DFT results

According to r2SCAN, ordered Cs0.5Rb2.5AuBr2 in C2/m has a mean distance from Rb to its 6 nearest neighbours of 3.487 Å and a mean distance from Cs to its 6 nearest neighbours of 3.577 Å.
According to r2SCAN, Ba3Zr2PbO9 in P-3m1 (-2.25% biaxial strain in the (0001) plane, other dimensions held) has a calculated smallest direct gap of 4.133 eV.
According to r2SCAN, amorphous Co59B26Y15 (remark: a learned potential made the glass) has a density of 7.03 g/cm³.
At the r2SCAN level, Ba2RhZn3Sn4 in P-4m2 shows a colour CIELAB (L*) of 80, a colour CIELAB (a*) of -1, a colour CIELAB (b*) of 9 and a colour CIELAB (C*) of 9.
According to r2SCAN+rVV10, Cs3NaU3Se8 in R-3m has a net moment of 0.40 μB/atom.
According to HSE06, TeSeO4 in Pmmn has a calculated band gap of 3.85 eV.
At the LDA level, the (110) surface plane of CaY2Au2CuIn3 in Amm2 (7.1 Å thick layer) (remark: doubtful) shows a density of states within about 0.2 eV of the Fermi level of 0.542 states/eV per atom.
According to r2SCAN, HfZrNiP in P21/m has a field gradient Vzz (Hf) of 5.96 ×10²¹ V/m², a field gradient's asymmetry (Hf) of 0.71, a quadrupole coupling size (Hf) of 486 MHz, a highest NQR line (Hf) of 98.4 MHz, a field gradient Vzz (Zr) of -3.20 ×10²¹ V/m² and a field gradient's asymmetry (Zr) of 0.52.